Calculated properties

Compound	Symmetry	Theory	Result
Zr2GeSi	P21/m	DFT-r2SCAN	Zr 4d partial density of states at the Fermi level per eV per Zr atom 0.32; Ge 4s partial density of states at the Fermi level per eV per Ge atom 0.006; Ge 4p partial density of states at the Fermi level per eV per Ge atom 0.058; Si 3p partial density of states at the Fermi level per eV per Si atom 0.057
tetragonal FeCaF4	I4/mcm	r2SCAN+U	formation energy relative to the convex hull 46 meV per atom; mass density 3.75 g/cm³
monoclinic CoPbRb2F6	C2/m	r2SCAN+U	EFG Vzz (Rb) -0.82 ×10²¹ V/m²; EFG asymmetry (Rb) 0.94; Rb NQCC (absolute value) 2.63 MHz; highest Rb NQR frequency 1.50 MHz; EFG Vzz (Pb) -2.33 ×10²¹ V/m²; EFG asymmetry (Pb) 0.78
orthorhombic MoTl2O2F4	Ama2	r2SCAN with spin–orbit coupling	r2SCAN band gap with spin-orbit coupling 3.35 eV